According to PET-OMat-S (machine-learned potential), PbSi₄C in Imm2, orthorhombic has a lowest optical phonon frequency at Γ (imaginary shown as negative) of 79.40 cm⁻¹.
At the r2SCAN level, MgZrCu in P-62m, hexagonal shows a real relative permittivity (n² − k²) at 633 nm of -8.6 and an ε″(633 nm) of 17.
According to r2SCAN+rVV10, Li₂PdI₆ in P-31m, trigonal has a mn* parallel to the (001) plane of 2.2 m_0 and an electron mass parallel to the c-axis of 1.4 m_0.
According to r2SCAN, V₂ZnAl in P4/mmm, tetragonal has a free-carrier plasma energy without interband screening of 3.55 eV, a smallest principal Drude plasma energy ħω_p of 3.26 eV, a first (lowest) plasmon energy of 16.95 eV, a solar absorptance of an opaque sample of 48 %, a visible light transmission (VLT) through a 10 nm film of 17 % and an energy width ΔE of the hyperbolic window of 0.00 eV.
At the r2SCAN+rVV10 level, amorphous Al60Si26K14 oxide (remark: a learned potential made the glass) shows a density ρ of 2.586 g/cm³, a tensile modulus of 76.283 GPa, an average cation CN of 4.654, an average bond length d_avg of 2.013 angstrom and an E_form of -3.046 eV per atom.
According to r2SCAN+rVV10 with HSE06 band edges, tellurium on the gallium site (Te_{Ga}) in GaAlTe₃ in Cc, monoclinic (in the growth that favours it most) has an E_form (EF at midgap) of 1.27 eV.
According to r2SCAN, K₃Cr₁₁S₁₈ in C2/m, monoclinic has a ⟨q_Bader⟩(K) of 0.84 e, a ⟨q_Bader⟩(Cr) of 1.40 e and a ⟨q_Bader⟩(S) of -0.99 e.
According to r2SCAN + spin-orbit coupling, CoCrSe₃ in Cmc2₁, orthorhombic has a spin part of the magnetisation of 0.53 T.